First-principles data

MACE-MPA-0 (machine-learned potential) gives Ti4CN3 (Pmmm) a unit cell volume of 77.11 Å³, a number of formula units Z of 1 and a volume per atom of 9.639 Å³.
r2SCAN gives intermetallic SrCo$_2$Ga$_2$ (No. 139) a unit cell volume of 178.8 Å³ and a number of atoms in the cell of 10.
rVV10 predicts that C$_6$H$_{12}$ (No. 14) has a unit cell volume (Z = 4) of 530.6 Å³.
HSE06 gives the vanadium oxide V$_2$O$_5$ (No. 40) a unit cell volume of 505.7 Å³, a number of atoms in the cell of 28 and a volume per atom of 18.06 Å³.